| compound | space group | case | theory | result |
|---|---|---|---|---|
| BeZnTe₂ | I4̄2d, no. 122 | Ga incorporated on the Zn sublattice (Ga_{Zn}), 1 of 8 replaced | DFT (r2SCAN) | substitution energy 1.35 eV |
| TiAlSe | P4/nmm, no. 129 | - | PBEsol+DMFT | largest lasting moment of a d shell in the paramagnet 0.200 μB; largest instantaneous moment of a d shell 1.612 μB; mass enhancement of the quasiparticles 1.171 |
| NbW₅ | Cmmm, no. 65 | - | PBEsol+SOC | resistivity at 300 K (a) 4.8 μΩ cm; resistivity at 300 K (b) 5.3 μΩ cm; resistivity at 300 K (c) 5.0 μΩ cm |
| Zn₇Ga₁₂Al | R3̄, no. 148 | - | DFT (r2SCAN) | states at the Fermi level 0.34 per eV per atom |